Calculated properties

We ran r²SCAN+rVV10 on Cs2RbMgI5 (cesium rubidium magnesium iodide) (Immm) and found that its heat of formation is -1.5 eV per atom.
We ran r2SCAN meta-GGA on SrTaO2N (Ima2) and found that its heat of formation is -2.7 eV per atom.
When MnHf5N6 (manganese hafnium nitride) (C2/m) is calculated with r2SCAN meta-GGA, the heat of formation is -1.7 eV per atom.
When intermetallic HfCuGa2 (P4/mmm) is calculated with DFT-LDA, the heat of formation is -0.4 eV per atom.
We ran r²SCAN+rVV10 on MnB12S11O54 (P1) and found that its heat of formation is -1.8 eV per atom.
When La4SnAsTe2 (P2/m) is calculated with BEEF-vdW, the heat of formation is -1.4 eV per atom.
We ran r2SCAN meta-GGA on Rb2Zn3O4 (rubidium zinc oxide) (C2/c) and found that its heat of formation is -1.6 eV per atom.
We ran r2SCAN meta-GGA on Cu3Ti3S8 (copper titanium sulfide) (R-3m) and found that its heat of formation is -1.1 eV per atom.
We ran r2SCAN meta-GGA on intermetallic Sr3Ca2Al5Sn (P-6m2) and found that its heat of formation is -0.4 eV per atom.
When BaTiP2O8 (P-3) is calculated with DFT-LDA, the heat of formation is -3.1 eV per atom.
We ran r2SCAN meta-GGA on intermetallic Rh6PtGa (C2/m) and found that its heat of formation is -0.2 eV per atom.
We ran r2SCAN meta-GGA on intermetallic Pd4CuAg (P4/mmm) and found that its heat of formation is -0.1 eV per atom.